Computed values

[r²SCAN] lanthanum copper oxide (La2Cu2O5) (P4_2/m): heat capacity Cv at 50 K = 32.4 J/(mol K), heat capacity Cv at 100 K = 85.5 J/(mol K), heat capacity Cv at 200 K = 156.6 J/(mol K), heat capacity Cv at 298 K = 188.1 J/(mol K), heat capacity Cv at 600 K = 214.2 J/(mol K), heat capacity Cv at 1000 K = 220.5 J/(mol K)
[PBEsol+DMFT] Zr2VN2 (C2/m), (110) surface, 8.2 Å film: Sommerfeld coefficient = 9.575 mJ/(mol K²)
[r²SCAN] Tb4PdGa12 intermetallic (Im-3m): ΔE_hull = 0.0 meV atom⁻¹, density of states at the Fermi energy = 0.19 per eV per atom, band-structure Sommerfeld coefficient γ_band = 7.7 mJ/(mol K²), crystal density = 8.31 g/cm3
[r²SCAN] La8Ir5Ag (I-4): ΔE_hull = 9 meV atom⁻¹, cohesive energy of the solid = 5.69 eV/atom, density of states at the Fermi energy = 0.27 per eV per atom, band-structure Sommerfeld coefficient γ_band = 9.0 mJ/(mol K²), crystal density = 9.67 g/cm3, formation energy per atom including spin-orbit coupling = -0.664 eV/atom
[r²SCAN+rVV10] InSbTe2 (P2_1/m): ΔE_hull = 108 meV atom⁻¹, cohesive energy of the solid = 2.79 eV/atom, density of states at the Fermi energy = 0.14 per eV per atom, band-structure Sommerfeld coefficient γ_band = 1.28 mJ/(mol K²), crystal density = 6.52 g/cm3, formation energy per atom including spin-orbit coupling = -0.177 eV/atom
[r²SCAN] LaNi6In6 intermetallic (Immm): ΔE_hull = 79 meV atom⁻¹, cohesive energy of the solid = 3.79 eV/atom, density of states at the Fermi energy = 0.59 per eV per atom, band-structure Sommerfeld coefficient γ_band = 18.2 mJ/(mol K²), crystal density = 8.93 g/cm3
[PBEsol+DMFT] orthorhombic CaNbO3 (100) surface, 8.5 Å film: Sommerfeld coefficient = 10.515 mJ/(mol K²)
[r²SCAN] La3Fe2P2N3 (I4/mmm): ΔE_hull = 0.0 meV atom⁻¹, cohesive energy of the solid = 5.49 eV/atom, density of states at the Fermi energy = 0.18 per eV per atom, band-structure Sommerfeld coefficient γ_band = 4.2 mJ/(mol K²), crystal density = 6.83 g/cm3
[r²SCAN] Sc4Ni3Pt2 intermetallic (C2/m): ΔE_hull = 77 meV atom⁻¹, cohesive energy of the solid = 5.38 eV/atom, density of states at the Fermi energy = 0.61 per eV per atom, band-structure Sommerfeld coefficient γ_band = 12.96 mJ/(mol K²), crystal density = 8.48 g/cm3, formation energy per atom including spin-orbit coupling = -0.776 eV/atom
[PBEsol+DMFT] TiAl8 intermetallic (I4/mmm), (110) slab, 12.2 Å film: Sommerfeld coefficient = 10.773 mJ/(mol K²)
[r²SCAN+U] nickel protactinium oxide (Ni2PaO6) (C2/m): ΔE_hull = 127 meV atom⁻¹, density of states at the Fermi energy = 0.08 per eV per atom, band-structure Sommerfeld coefficient γ_band = 1.80 mJ/(mol K²), crystal density = 7.20 g/cm3, formation energy per atom including spin-orbit coupling = -1.979 eV/atom
[GGA-PBEsol] ordered Ba2Si0.5Ge0.5 (R-3m): wavenumber of the lowest-lying optical phonon at the Brillouin zone centre (negative if imaginary) = 46.52 cm⁻¹, average linear thermal expansion coefficient at 300 K = 17.24 ×10⁻⁶ K⁻¹, mean Gruneisen parameter ⟨γ⟩ (300 K) = 1.177, Cp at 300 K = 74.76 J/(mol K), S_298.15 = 148.56 J/(mol K)
[r²SCAN] PtAg15 (P-6m2): ΔE_hull = 7 meV atom⁻¹, cohesive energy of the solid = 3.05 eV/atom, density of states at the Fermi energy = 0.28 per eV per atom, band-structure Sommerfeld coefficient γ_band = 10.6 mJ/(mol K²), crystal density = 10.98 g/cm3, formation energy per atom including spin-orbit coupling = -0.002 eV/atom
[r²SCAN] iron iridium germanide (Fe14IrGe) (Cmmm): ΔE_hull = 27 meV atom⁻¹, cohesive energy of the solid = 4.82 eV/atom, density of states at the Fermi energy = 0.56 per eV per atom, band-structure Sommerfeld coefficient γ_band = 21.3 mJ/(mol K²), crystal density = 8.95 g/cm3, formation energy per atom including spin-orbit coupling = -0.049 eV/atom
[r²SCAN] Co4RhPd intermetallic (F-43m): ΔE_hull = 13 meV atom⁻¹, cohesive energy of the solid = 4.74 eV/atom, density of states at the Fermi energy = 0.91 per eV per atom, band-structure Sommerfeld coefficient γ_band = 12.84 mJ/(mol K²), crystal density = 10.09 g/cm3
[PBEsol+DMFT] V3Mn2Fe intermetallic (P4/mmm), (110) slab, 8.0 Å film: Sommerfeld coefficient = 51.360 mJ/(mol K²)